First-principles data

Compound  Space group  Functional  Result
In$_{7}$Sn$_{4}$Bi  C2/m  r2SCAN  unscreened plasma energy of free electrons 7.06 eV; least unscreened plasma energy over polarisations 6.33 eV; lowest plasmon 12.45 eV; plasmonic quality −ε1/ε2 at 633 nm 1.2; sunlight absorbed by an opaque piece 16 %; daylight through a 10 nm film 12 %
Hf$_{2}$TiAgC  P4/mmm  r2SCAN  unscreened plasma energy of free electrons 3.09 eV; lowest plasmon 15.54 eV; sunlight absorbed by an opaque piece 52 %; daylight through a 10 nm film 25 %; width of hyperbolic range 0.00 eV; mean interband ε2 from 800 to 2500 nm 17